DFT results

Formula & Space group & Theory & PDOS(E$_F$) of barium 5d orbitals per eV per atom of Ba & PDOS(E$_F$) of silver 4d orbitals per eV per atom of Ag & PDOS(E$_F$) of gold 5d orbitals per eV per atom of Au & PDOS(E$_F$) of indium 5s orbitals per eV per atom of In & PDOS(E$_F$) of indium 5p orbitals per eV per atom of In \\
\hline
BaAgAu$_2$In & I$\bar{4}$m2, no. 119 & DFT-r2SCAN & 0.37 & 0.033 & 0.070 & 0.086 & 0.65 \\